Calculated properties

Formula; Symmetry; Method; Result
chromium heminitride; P-31m, trigonal; PBE+U; volume of the conventional unit cell (9 atoms) 109.9 Å³
Cd3ZnS4; Pmm2, orthorhombic; HSE; "volume of the unit cell 191.9 Å³; number of formula units Z 1"